First-principles data

SrPb<sub>2</sub>SnTe<sub>4</sub> (P2/m) by optPBE-vdW (remark: doubtful) -> directionally averaged hole effective mass (harmonic mean) 0.121 mₑ
Sc<sub>5</sub>CuSe<sub>6</sub>S<sub>2</sub> (R3m) by BLYP -> directionally averaged hole effective mass (harmonic mean) 0.822 mₑ
LaAlCl<sub>6</sub> (Fm-3m) by AM05 (remark: doubtful) -> directionally averaged hole effective mass (harmonic mean) 1.855 mₑ
NaAgTe (Cmme) by DFT-r2SCAN (remark: doubtful: it relaxed to a cell whose proportions differ from the given one's by over 8%) -> directionally averaged hole effective mass (harmonic mean) 0.859 mₑ, VRH shear modulus G 4.42 GPa, aggregate Young's modulus Y (VRH) 12.14 GPa, Poisson's ratio (Hill) 0.375, longitudinal wave velocity of the polycrystalline aggregate 2.240 km s⁻¹
K<sub>2</sub>HgSe<sub>2</sub> (I4/mmm) by DFT-r2SCAN -> directionally averaged hole effective mass (harmonic mean) 1.040 mₑ